the AgCuS (130) surface in Cmcm, no. 63 was studied in the study of adsorption in HSE06 (starting from r2SCAN's structures), where its ΔE_H* (HSE06) equals 1.11 eV.

Within the study of adsorption in HSE06 (starting from r2SCAN's structures), the La2PdCu3 (111) surface in Fmmm, no. 69 is found to have a ΔE_H* (HSE06) of -0.729 eV, an E_ads of CO (HSE06) of -1.06 eV and an atomic hydrogen adsorption energy minus CO adsorption energy with the HSE06 hybrid functional of 0.33 eV.

The (100) surface of NbTe4 in P4/mcc was studied in the study of adsorption in HSE06 (starting from r2SCAN's structures), where its ΔE_H* (HSE06) equals 0.22 eV, its ΔE_N* (HSE06) equals 2.41 eV and its ΔΔE_ads(H − N) from HSE06 hybrid DFT equals -2.19 eV.

Within the study of adsorption in HSE06 (starting from r2SCAN's structures), the (001) surface of BaZrN2 in P4/nmm (remark: at this coverage) is found to have a ΔE_H* (HSE06) of -0.11 eV.